* La$_{2}$GeI$_{2}$ in R-3m, temperature: 900, bands: hse06, carriers: electrons, doping: 19: AMSET without the carriers' screening of phonons (r2SCAN's bands fitted to HSE06's, with spin-orbit coupling) electron mobility at 900 K (AMSET) 11 cm²/(V s), electron drift mobility along the second-best axis at T = 900 K from AMSET 17 cm²/(V s), fraction of electron scattering due to polar phonons in the pure crystal at 900 K 94 %, polar optical phonon scattering rate of electrons in the pure crystal at 900 K 305.0 per ps, μ$_{e}$ (n = 10¹⁹ cm⁻³, 900 K, AMSET) 11 cm²/(V s), electrical conductivity at an electron concentration of 10¹⁹ cm⁻³ and 900 K (AMSET) 25 S/cm
* LiMoO2 in P-1, temperature: 900, bands: hse06, carriers: electrons, doping: 19: AMSET without the carriers' screening of phonons (r2SCAN's bands fitted to HSE06's, with spin-orbit coupling) electron mobility at 900 K (AMSET) 3 cm²/(V s), electron drift mobility along the second-best axis at T = 900 K from AMSET 2 cm²/(V s), fraction of electron scattering due to polar phonons in the pure crystal at 900 K 96 %, polar optical phonon scattering rate of electrons in the pure crystal at 900 K 384.8 per ps, μ$_{e}$ (n = 10¹⁹ cm⁻³, 900 K, AMSET) 3 cm²/(V s), electrical conductivity at an electron concentration of 10¹⁹ cm⁻³ and 900 K (AMSET) 4 S/cm